We ran r²SCAN+rVV10 on In2KCsSb8 [P2, #3] and found that its unit cell volume is 461.4 Å³ and its number of atoms in the cell is 12.
When ZnB2CSi [Pmn21] is calculated with LDA, the unit cell volume (10 atoms) is 120.3 Å³.
We ran r²SCAN on Mg35Se [P-6m2, #187] and found that its cell volume (36 atoms) is 803.9 Å³ and its volume per atom is 22.33 Å³.
We ran GGA-PBEsol on Sn2MgPb2S5 [R-3m, #166] and found that its volume of the conventional unit cell (hexagonal axes, 30 atoms) is 700.8 Å³.
We ran MS0 on PbSnSr3Li4N6 [Cm, #8] (remark: doubtful: the cell isn't fully relaxed) and found that its cell volume (Z = 2) is 443.2 Å³.
We ran GGA-PBEsol on Al5ZnO8 [F-43m] and found that its volume of the conventional unit cell (Z = 4) is 539.5 Å³.
We ran PET-OMat-S (machine-learned potential) on BiPtCe [F-43m, #216] and found that its cell volume is 323.5 Å³ and its number of atoms in the cell is 12.
We ran LAK on Pb2SnSe3 [P-3m1, #164] and found that its unit-cell volume (Z = 1) is 184.2 Å³.